r2SCAN meta-GGA gives Cd5Gd (Cmmm, orthorhombic) an E_f of -0.20 eV/atom. r2SCAN meta-GGA predicts that Ra2PoO4 (I4/mmm) has an E_f of -2.11 eV/atom.